compound & space group & method & result \\
\hline
Rb3LuCl6 & No. 148 & r²SCAN+rVV10 & hole mass (in the ab plane) 12 m_e; hole mass (along c) 8.3 m_e \\
C7H6N4 & No. 14 & r²SCAN+rVV10 & hole mass (along a) 1.3 m_e; hole mass (along b) 45 m_e \\
Mg3N2 & R-3c & r2SCAN meta-GGA & hole mass (in the ab plane) 4.8 m_e; hole mass (along c) 0.35 m_e \\
TlYI4 & No. 12 & r²SCAN+rVV10 & hole mass (at 14° from c) 0.35 m_e; hole mass (along b) 1.4 m_e; hole mass (at 14° from the normal to the bc plane) 1.6 m_e \\
Sn4GeSe6 & No. 9 & r²SCAN+rVV10 & hole mass (along a) 0.18 m_e; hole mass (normal to the ab plane) 1.6 m_e; hole mass (along b) 3.7 m_e \\
C23H16 & No. 2 & r²SCAN+rVV10 & hole mass (at 22° from the normal to the ab plane) 3.7 m_e; hole mass (at 16° from [1−10]) 5.0 m_e; hole mass (at 22° from [110]) 28 m_e \\
RbNaPuO3 & No. 11 & r2SCAN meta-GGA & hole mass (at 22° from [10−1]) 29 m_e \\
VHTeSe & R3m & r²SCAN+rVV10 & hole mass (in the ab plane) 1.6 m_e; hole mass (along c) 1.0 m_e \\